DFT results

## MgHfIr2 (Fm-3m, cubic)
PBEsol results
calculated band gap: 0.00 eV

## TaWC (P3m1)
WC results
density of states within about 0.4 eV of the Fermi level: 0.348 states/eV per atom

## GaAlTe2 (Pmn21)
r²SCAN results
net moment: 0.00 μB/atom

## Ac2ThO4I2 (I4/mmm, tetragonal)
r²SCAN+rVV10 results
net moment: 0.00 μB/atom

## leiteite (ZnAs2O4)
r²SCAN results
mean electron mass: 1.07 m_e

## Li2CaN2 (I4/mmm)
r²SCAN results
volume: 9.6 Å³/atom

## AcBO3 (P2_1/m, monoclinic), temperature: 300
Boltzmann equation in PET-MAD (on a structure that the potential relaxed and DFT didn't) results
free path beyond which half of the heat is carried at 300 K by the Boltzmann equation in a learned potential: 15.1 nm

## CsCl (Pm-3m), -4.5% biaxial strain in the (110) plane, other dimensions held
LDA results
static permittivity: 6.3
experiment: unstrained CsCl (CsCl structure, Pm-3m): static permittivity = 6.89 (200 K)

## TiSiC2 (P3m1, trigonal)
PET-OMAD-S (machine-learned potential) results
remark: without LO-TO splitting
top optical phonon: 722 cm-1

## ordered Mg0.4Zn0.6Pd (P4/mmm, tetragonal)
r²SCAN results
volume: 14.6 Å³/atom

## rutile SnO2(110) slab (P4_2/mnm, tetragonal), slab thickness = 13.5 Å
SCAN results
calculated smallest direct gap: 1.236 eV
experiment: bulk SnO2 (rutile, P42/mnm): band gap = 3.54 eV (298 K, direct)

## BiVC2 (P6_3mc, hexagonal), -2.4% (0001) biaxial strain
PBE results
calculated smallest direct gap: 0.645 eV

## EuSi2 (P4132)
HSE06 results
net moment: 2.33 μB/atom

## AgScS2 (P3_121, trigonal)
r²SCAN results
density: 4.56 g/cm³
energy above competing phases: -7 meV/atom
cohesive energy: 4.63 eV/atom

## Cs2K2V3F10 (C2/m, monoclinic)
r²SCAN+U results
largest atomic moment: 2.20 μB
magnetisation: 0.00 T
lead of parallel spins over the best other order: -87 meV per magnetic atom

## LaPO4 (P6_222, hexagonal)
HSE06 results
calculated least direct gap: 7.04 eV
experiment: LaPO4 (P21/c): band gap = 8.7 eV

## WBe22 (Fd-3m)
r²SCAN results
density: 3.29 g/cm³
energy above competing phases: 19 meV/atom
cohesive energy: 4.02 eV/atom
states at Fermi level: 0.16 per eV per atom
experiment: density = 3.23 g/cm³ (cubic, theoretical density)

## Cs2BiReO6 (C2/c)
r²SCAN results
energy of formation: -1.78 eV/atom

## Cu (Fm-3m, cubic), at a pressure of 3 GPa
PET-OMAD-S (machine-learned potential) results
bulk modulus: 166 GPa
experiment: Cu (fcc, Fm-3m) at ambient pressure: bulk modulus = 137 GPa (298 K)

## LiVO3 (Cmce)
PBEsol, harmonic results
lowest optical phonon at Γ (negative if imaginary) by PBEsol: 48 cm⁻¹
highest phonon at Γ without the LO shift by PBEsol: 1014 cm⁻¹
lowest phonon among the waves that double the cell (negative if imaginary) by PBEsol: 28 cm⁻¹
most imaginary phonon (negative, or 0 if there is none) by PBEsol: 0 cm⁻¹
top of the phonon spectrum by PBEsol: 1065 cm⁻¹
mean phonon frequency by PBEsol: 404 cm⁻¹

## Sr2(SO4)F2 (C2)
r²SCAN results
energy of formation: -2.96 eV/atom

## TaNbO5 (Pm, monoclinic)
PBE results
remark: doubtful
hole mass (harmonic mean over directions): 2.268 m_e

## Ir(111) at −0.3% strain, 180 °C
VASP (RPBE) results
d-band centre: -2.14 eV
lowest exchange energy with the second layer: 0.00 eV
CO adsorption energy: -1.64 eV
M-CO stretch of atop CO: 521 cm⁻¹
C-O stretch of atop CO: 2060 cm⁻¹

## LiSrAs (P6_3/mmc, hexagonal)
r²SCAN results
density: 3.95 g/cm³
cohesive energy: 3.29 eV/atom